Calculated properties

barium magnesium oxide (BaMgO2) [#63], magnesium self-interstitial (Mg_i), at the chemical potential limit most favorable to the defect; r²SCAN with HSE06 band edges (remark: further charges may be stable); midgap formation energy: 1.44 eV
magnesium mercury cadmium telluride (MgHg2CdTe4) [#121], cadmium-on-magnesium antisite defect (Cd_Mg), at the chemical potential limit most favorable to the defect; r²SCAN+rVV10 with HSE06 band edges; midgap formation energy: -0.03 eV